DFT results

When tetragonal CsPbICl2 [P4/mmm] is calculated with r2SCAN, the volume of the conventional unit cell (5 atoms) is 206.8 Å³.
We ran PBE+U on tetragonal Sr2FeVO6 (strontium iron vanadium oxide) [I4/m] and found that its volume of the conventional unit cell is 240.4 Å³ and its number of formula units Z is 2.
When NaCa5Ni4O12 [C2] is calculated with r²SCAN+U, the volume of the conventional unit cell (44 atoms) is 490.2 Å³.
We ran r2SCAN on orthorhombic Ca-Ag-Ga compound CaAgGa3 [Fmm2] and found that its volume of the conventional unit cell (Z = 4) is 397.5 Å³.
We ran HSE06+D3(BJ) on rhombohedral ZrSe2 (zirconium selenide) [R-3m] and found that its volume of the conventional unit cell (hexagonal axes, 9 atoms) is 220.4 Å³ and its volume per atom is 24.49 Å³.
We ran r2SCAN on Ba3FeTaNbO9 [P3m1] and found that its volume of the conventional unit cell is 205.9 Å³, its number of atoms in the cell is 15 and its volume per atom is 13.72 Å³.
We ran r²SCAN+rVV10 on tetragonal BiCuOSe [P4/nmm] and found that its volume of the conventional unit cell (8 atoms) is 136.4 Å³.
We ran HSE06 on orthorhombic Rb2MgO2 (rubidium magnesium oxide) [Ibam] and found that its volume of the conventional unit cell (Z = 4) is 383.1 Å³.
We ran HSE06 on tetragonal RbAg2CuS2 (rubidium silver copper sulfide) [I4/mmm] and found that its volume of the conventional unit cell is 298.0 Å³ and its number of formula units Z is 2.
We ran PBE on trigonal Sc2InN3 (scandium indium nitride) [P-3m1] and found that its volume of the conventional unit cell (Z = 1) is 72.21 Å³ and its volume per atom is 12.03 Å³.
When cubic Ra2LuAmO6 (radium lutetium americium oxide) [Fm-3m] is calculated with r2SCAN, the volume of the conventional unit cell is 653.6 Å³, the number of formula units Z is 4 and the volume per atom is 16.34 Å³.
When PoSeS [P3m1] is calculated with r²SCAN+rVV10, the volume of the conventional unit cell (3 atoms) is 83.04 Å³.
We ran WC on WTaCSi [P3m1] and found that its volume of the conventional unit cell (4 atoms) is 52.28 Å³.
When monoclinic Mn3Al18C11 (manganese aluminum carbide) [P2/c] is calculated with r2SCAN, the volume of the conventional unit cell (64 atoms) is 775.7 Å³.
When monoclinic HgZn2O3 (mercury zinc oxide) [Cm] is calculated with PBEsol, the volume of the conventional unit cell (24 atoms) is 322.5 Å³.
When monoclinic Al5N2P2As [Cm] is calculated with PBE, the volume of the conventional unit cell (20 atoms) is 327.9 Å³ and the volume per atom is 16.39 Å³.
When rock-salt AgF [Fm-3m] is calculated with LDA, the volume of the conventional unit cell (Z = 4) is 109.5 Å³.
When rhombohedral ordered Na0.5Li0.5AlO2 [R-3m] is calculated with HSE06, the volume of the conventional unit cell (hexagonal axes) is 208.3 Å³ and the number of atoms in the cell is 24.
We ran HSE06 on trigonal NbMo5N3 (niobium molybdenum nitride) [P3m1] and found that its volume of the conventional unit cell is 107.7 Å³, its number of atoms in the cell is 9 and its volume per atom is 11.97 Å³.
We ran mBEEF on monoclinic YScIn2N4 (yttrium scandium indium nitride) [P2/m] and found that its volume of the conventional unit cell (Z = 1) is 102.7 Å³.
We ran r2SCAN on rhombohedral Cs2CuU3O12 (cesium copper uranium oxide) [R-3m] and found that its volume of the conventional unit cell (hexagonal axes, 54 atoms) is 941.8 Å³.
We ran r²SCAN+D3(BJ) on monoclinic SnF4 (tin fluoride) [C2/c] (remark: doubtful) and found that its volume of the conventional unit cell is 218.5 Å³ and its number of atoms in the cell is 20.
When tetragonal V-Pd-Pt compound V5Pd4Pt [P4/mmm] is calculated with r2SCAN, the volume of the conventional unit cell (10 atoms) is 142.4 Å³.
When monoclinic Sr-Hg-In-Bi compound SrHg2InBi [C2/m] is calculated with r2SCAN, the volume of the conventional unit cell (20 atoms) is 589.7 Å³ and the volume per atom is 29.48 Å³.
We ran SevenNet-l3i5 (machine-learned potential) on rutile TaO2 and found that its volume of the conventional unit cell (Z = 2) is 72.08 Å³.
We ran MACE-MPA-0 (machine-learned potential) on tetragonal BaGe2 (barium germanide) [I4/mmm] and found that its volume of the conventional unit cell is 157.9 Å³ and its number of atoms in the cell is 6.
We ran HSE06 on monoclinic La2Al2SiGeO10 [C2] and found that its volume of the conventional unit cell is 374.2 Å³ and its number of formula units Z is 2.
We ran vdW-DF2 on monoclinic SrSb3 (strontium antimonide) [C2/m] and found that its volume of the conventional unit cell is 607.0 Å³, its number of formula units Z is 4 and its volume per atom is 37.94 Å³.
We ran r²SCAN+SOC on ScAlSi [I41md] and found that its volume of the conventional unit cell is 220.4 Å³ and its number of atoms in the cell is 12.
When monoclinic Ir-Ru compound IrRu8 [C2/m] is calculated with GFN1-xTB (tight binding), the volume of the conventional unit cell is 254.4 Å³, the number of formula units Z is 2 and the volume per atom is 14.13 Å³.
We ran r2SCAN on tetragonal Ga2AlP3 (gallium aluminum phosphide) [I-4m2] and found that its volume of the conventional unit cell is 244.4 Å³ and its number of atoms in the cell is 12.
When tetragonal Ta-Mn-Ni compound TaMn4Ni [P4/mmm] is calculated with r2SCAN, the volume of the conventional unit cell (Z = 1) is 85.50 Å³.